DFT results

Within r2SCAN+rVV10, Ba₆RhS₂Br₃ [C2/m, #12] is found to have a cell volume V (24 atoms) of 840.0 Å³. Within vdW-DF, Cs₂RbAlF₆ [Fm3̄m, #225] is found to have a cell volume V of 785.5 Å³, a number of formula units Z of 4 and a volume per atom of 19.64 Å³. V₂Ru₃Sb [P3̄m1, #164] was studied in PBEsol, where its cell volume V (Z = 1) equals 85.14 Å³. Within r2SCAN+U, Na₂Ni₇O₁₄ [R3̄, #148] is found to have a cell volume V (hexagonal axes) of 798.3 Å³ and a number of atoms in the cell of 69. Si₇C [P4̄m2, #115] was studied in PBEsol, where its cell volume V equals 137.8 Å³, its number of atoms in the cell equals 8 and its volume per atom equals 17.22 Å³. Within TM, PtB₂ (platinum diboride) [Pmmn, #59] is found to have a cell volume V (6 atoms) of 58.24 Å³. Ga6AlN3Sb4 [Imm2] was studied in PET-OMAD-S (machine-learned potential), where its cell volume V (28 atoms) equals 555.2 Å³. SrLaYAg [P4mm, #99] was studied in r2SCAN, where its cell volume V equals 135.0 Å³ and its number of formula units Z equals 1. Within PET-OMat-S (machine-learned potential), Ru₂Al₃ [I4/mmm, #139] is found to have a cell volume V of 138.4 Å³ and a number of formula units Z of 2. Within MACE-MPA-0 (machine-learned potential), CoInNi [P3m1, #156] is found to have a cell volume V (Z = 1) of 44.26 Å³. Within r2SCAN, Au₂TiAl [Fm3̄m, #225] is found to have a cell volume V of 263.5 Å³, a number of atoms in the cell of 16 and a volume per atom of 16.47 Å³. ScReNi₄ [F4̄3m, #216] was studied in PBEsol, where its cell volume V equals 295.6 Å³ and its number of formula units Z equals 4.